{"formula": "MgCd2Zn3Te6", "sg": "Cm", "xc": "DFT (PBEsol)", "volume of the conventional unit cell (24 atoms) [Å³]": 740.7}
{"formula": "MnNiS2", "sg": "R3m", "xc": "rev-vdW-DF2", "remark": "not the ground state", "volume of the conventional unit cell (hexagonal axes) [Å³]": 202.6, "number of formula units Z": 3}
{"formula": "BaYPt2", "sg": "P4/mmm", "xc": "r2SCAN meta-GGA", "volume of the conventional unit cell (4 atoms) [Å³]": 97.56}
{"formula": "MnFe4Si3", "sg": "Amm2", "xc": "r2SCAN meta-GGA", "volume of the conventional unit cell [Å³]": 371.2, "number of atoms in the cell": 32}
{"formula": "stannite Ag2ZnSnTe4", "xc": "MACE-MPA-0 (machine-learned potential)", "volume of the conventional unit cell (16 atoms) [Å³]": 531.5}
{"formula": "8H-SiC", "sg": "P6_3mc", "xc": "GFN1-xTB (tight binding)", "volume of the conventional unit cell (16 atoms) [Å³]": 180.5}
{"formula": "Lu2AgSn", "sg": "Fm-3m", "xc": "r2SCAN meta-GGA", "volume of the conventional unit cell [Å³]": 373.7, "number of atoms in the cell": 16}
{"formula": "YAlO3 perovskite", "xc": "r2SCAN meta-GGA", "volume of the conventional unit cell (Z = 4) [Å³]": 203.6}
{"formula": "Al3GaS6", "sg": "R3", "xc": "DFT (PBEsol)", "volume of the conventional unit cell (hexagonal axes) [Å³]": 518.9, "number of formula units Z": 3, "volume per atom [Å³]": 17.30}
{"formula": "t-ZrO2", "xc": "r2SCAN+rVV10", "volume of the conventional unit cell [Å³]": 67.20, "number of formula units Z": 2, "volume per atom [Å³]": 11.20}
{"formula": "chalcopyrite MgSiAs2", "sg": "I-42d", "xc": "PET-OMat-S+D3(BJ) (machine-learned potential)", "volume of the conventional unit cell (Z = 4) [Å³]": 370.6}
{"formula": "Cd2Zn2SeTe3", "sg": "R3m", "xc": "Stillinger-Weber (force field)", "volume of the conventional unit cell (hexagonal axes) [Å³]": 706.4, "number of formula units Z": 3, "volume per atom [Å³]": 29.43}
{"formula": "Rb2ZrClI3Br2", "sg": "Cm", "xc": "DFT (PBEsol)", "volume of the conventional unit cell (Z = 2) [Å³]": 668.5, "volume per atom [Å³]": 37.14}
{"formula": "Sc4Te4Se", "sg": "I4/m", "xc": "r2SCAN+rVV10", "volume of the conventional unit cell (18 atoms) [Å³]": 471.6}
{"formula": "CsHBr2", "sg": "I4/mcm", "xc": "DFT (PBEsol)", "volume of the conventional unit cell (16 atoms) [Å³]": 536.4}
{"formula": "Na2TeO3", "sg": "P321", "xc": "DFT (PBEsol)", "volume of the conventional unit cell (Z = 2) [Å³]": 184.5}
{"formula": "In3AlP4", "sg": "Pm", "xc": "r2SCAN meta-GGA", "volume of the conventional unit cell [Å³]": 194.1, "number of formula units Z": 1}
{"formula": "ZrPtZn", "sg": "P-62m", "xc": "DFT-LDA", "volume of the conventional unit cell (9 atoms) [Å³]": 148.9}
{"formula": "Pb2Zn2S3Se", "sg": "R3m", "xc": "DFT (PBEsol)", "volume of the conventional unit cell (hexagonal axes) [Å³]": 629.4, "number of formula units Z": 3}
{"formula": "C49 HfSi2", "xc": "r2SCAN meta-GGA", "volume of the conventional unit cell (12 atoms) [Å³]": 194.8}
{"formula": "Nd2AlGe6", "sg": "C2/m", "xc": "r2SCAN meta-GGA", "volume of the conventional unit cell (Z = 4) [Å³]": 763.2}
{"formula": "Pd5Te4", "sg": "P321", "xc": "r2SCAN+rVV10", "volume of the conventional unit cell (Z = 3) [Å³]": 609.4}
{"formula": "LaCu4In", "sg": "F-43m", "xc": "r2SCAN meta-GGA", "volume of the conventional unit cell [Å³]": 398.9, "number of atoms in the cell": 24}
{"formula": "NaBiHf2O6", "sg": "P4/mmm", "xc": "WC", "volume of the conventional unit cell (10 atoms) [Å³]": 135.3}
{"formula": "L12 VNi3", "sg": "Pm-3m", "xc": "r2SCAN+rVV10", "volume of the conventional unit cell (4 atoms) [Å³]": 43.57}
{"formula": "Pd5Sn3", "sg": "Cmcm", "xc": "DFT (PBE)", "volume of the conventional unit cell (32 atoms) [Å³]": 579.8}
{"formula": "Mn3SiB", "sg": "Pm-3m", "xc": "r2SCAN meta-GGA", "volume of the conventional unit cell [Å³]": 64.30, "number of atoms in the cell": 5, "volume per atom [Å³]": 12.86}
{"formula": "cubic CsPbCl3", "sg": "Pm-3m", "xc": "r2SCAN meta-GGA", "volume of the conventional unit cell [Å³]": 183.2, "number of formula units Z": 1}
{"formula": "Cs4Ag2F13", "sg": "P4/mmm", "xc": "r2SCAN+rVV10", "volume of the conventional unit cell (Z = 1) [Å³]": 353.8}
{"formula": "Mo3WSe12", "sg": "P-1", "xc": "r2SCAN meta-GGA", "volume of the conventional unit cell [Å³]": 365.5, "number of formula units Z": 1}
{"formula": "CaGdAgS3", "sg": "C2/m", "xc": "r2SCAN+rVV10", "volume of the conventional unit cell (Z = 4) [Å³]": 529.4, "volume per atom [Å³]": 22.06}
{"formula": "Ag2HgI4", "sg": "I-42m", "xc": "r2SCAN+D3(BJ)", "volume of the conventional unit cell (Z = 2) [Å³]": 516.3, "volume per atom [Å³]": 36.88}